compound	symmetry	method	maximum principal index of refraction at λ = 1550 nm
AlSiTe	R3̄m	r²SCAN with the gap of HSE06, with independent particles	2.94